DFT results

compound & space group & theory & result \\
\hline
GaAlNP & Cc & PET-OMat-S (machine-learned potential) & unit cell volume (Z = 4) 244.9 Å³; volume per atom 15.30 Å³ \\
CuCd$_2$InS$_4$ & I$\bar{4}$2m & r²SCAN+rVV10 & cell volume 366.6 Å³; number of atoms in the cell 16 \\
Cd$_3$ZnTe$_2$Se$_2$ & P2$_1$ & r2SCAN & unit cell volume (16 atoms) 480.5 Å³ \\
Y$_2$AlSi$_2$ & Immm & r2SCAN & unit-cell volume (10 atoms) 203.6 Å³ \\
W$_2$MoTe$_2$Se$_4$ & P3m1 & r²SCAN+rVV10 & cell volume 206.1 Å³; number of atoms in the cell 9 \\
SrZn$_5$Te$_6$ & C2/m & PBEsol & unit cell volume 627.4 Å³; number of formula units Z 2; volume per atom 26.14 Å³ \\
RbScSiO$_4$ & P6$_3$ & PBE & unit cell volume (Z = 2) 254.0 Å³ \\
ScTi2Zn2 & C2/m & r2SCAN & unit cell volume (Z = 4) 338.2 Å³ \\
BaCaPF & P4/nmm & r2SCAN & unit-cell volume (8 atoms) 206.4 Å³ \\
Hg$_3$V$_2$O$_8$ & P$\bar{1}$ & r²SCAN+rVV10 & unit-cell volume (Z = 1) 176.4 Å³ \\
TaMoS$_4$ & Amm2 & rev-vdW-DF2 & volume of the unit cell 223.3 Å³; number of atoms in the cell 12 \\
LiCuO & I4/mmm & rigid-ion Morse (force field) & unit-cell volume (24 atoms) 284.2 Å³; volume per atom 11.84 Å³ \\
minium (lead(II,IV) oxide) & - & RPBE & unit cell volume 583.8 Å³; number of atoms in the cell 28 \\
In$_2$BP$_3$O$_{12}$ & P6$_3$/m & LAK & conventional cell volume 456.8 Å³; number of atoms in the cell 36 \\
tetragonal perovskite PTO & - & MACE-MPA-0 (machine-learned potential) & unit cell volume (Z = 1) 72.17 Å³ \\
L10 AgPd & P4/mmm & PET-MAD-S 1.6 (machine-learned potential) & cell volume V (2 atoms) 32.13 Å³; volume per atom 16.06 Å³ \\
Pd$_4$Sn & I4/m & r2SCAN & volume of the unit cell (10 atoms) 157.6 Å³ \\
TiSnF$_6$ & Fm$\bar{3}$m & r2SCAN & volume of the unit cell 619.2 Å³; number of atoms in the cell 32 \\
Bi$_3$SnTa$_3$WO$_{16}$ & P$\bar{1}$ & r2SCAN & unit cell volume 665.3 Å³; number of formula units Z 2 \\
Nowotny–Juza lithium zinc phosphide & - & PBE & unit cell volume 190.9 Å³; number of atoms in the cell 12; volume per atom 15.91 Å³ \\
K$_2$SnZn$_2$Te$_4$ & C2/m & r2SCAN & volume of the unit cell 594.9 Å³; number of formula units Z 2; volume per atom 33.05 Å³ \\
CsGdS$_4$ & P4/nbm & HSE06 & unit cell volume 313.2 Å³; number of formula units Z 2 \\
Pb$_2$SeTe & P4/mmm & r2SCAN & volume of the unit cell 129.4 Å³; number of formula units Z 1 \\
Pb$_4$Sb$_2$Te$_7$ & R$\bar{3}$m & r²SCAN+rVV10 & unit cell volume (hexagonal axes, Z = 3) 1312 Å³; volume per atom 33.65 Å³ \\